First-principles data

Formula, Space group, Method, Result
C9H11FN2O3, #2, r2SCAN+rVV10 shifted to the HSE06 gap, "refractive index at 589 nm for light polarized at 51° to b 1.51; n (λ = 589 nm, E at 33° to a) 1.75; RI at 589 nm (35° from the c axis) 1.95"
EuSnF7, #14, r2SCAN shifted to the HSE06 gap, "RI at 589 nm (18° from the c axis) 1.42; nb(589 nm) 1.43; n (λ = 589 nm, E at 10° to a) 1.44"
WTe3O12, #2, r2SCAN shifted to the HSE06 gap, "n (λ = 589 nm, E at 14° to a) 2.22; RI at 589 nm (40° from the c axis) 2.22; refractive index at 589 nm for light polarized at 34° to b 2.27"
Cu2SiSeS2, #44, r2SCAN shifted to the HSE06 gap, na(589 nm) 2.99; nb(589 nm) 2.97; RI at 589 nm (along c) 3.24
Rb6AuBr3Cl2, #12, r2SCAN+rVV10 shifted to the HSE06 gap, "n (λ = 589 nm, E at 34° to a) 1.73; RI at 589 nm (21° from the c axis) 1.73; nb(589 nm) 1.74"
RbNaCeF6, #163, r2SCAN shifted to the HSE06 gap, ordinary index no at 589 nm (E ⊥ c) 1.44; RI at 589 nm (along c) 1.42
C16H23NO8, #1, r2SCAN+rVV10 shifted to the HSE06 gap, "refractive index at 589 nm for light polarized at 56° to b 1.56; refractive index at 589 nm for light polarized at 34° to b 1.63; n (λ = 589 nm, E at 47° to a) 1.73"
CuFeIBr3, #1, r2SCAN+U+rVV10 shifted to the HSE06 gap, "refractive index at 589 nm for light polarized at 25° to b 3.32; n (λ = 589 nm, E at 29° to a) 3.40; RI at 589 nm (60° from the c axis) 4.00"
K2TlSc3F12, #166, r2SCAN shifted to the HSE06 gap, ordinary index no at 589 nm (E ⊥ c) 1.48; RI at 589 nm (along c) 1.53
Sr2LaAgTe4, #10, r2SCAN+rVV10 shifted to the HSE06 gap, "n(589 nm) nearly ⊥ ab 2.98; nb(589 nm) 3.03; n (λ = 589 nm, E at 8° to a) 3.09"
K2Na2ThO4, #12, r2SCAN shifted to the HSE06 gap, "RI at 589 nm (21° from the c axis) 1.70; nb(589 nm) 1.73; n (λ = 589 nm, E at 58° to a) 1.79"
K2GaNpCl6, #146, r2SCAN+rVV10 shifted to the HSE06 gap, ordinary index no at 589 nm (E ⊥ c) 1.72; RI at 589 nm (along c) 1.73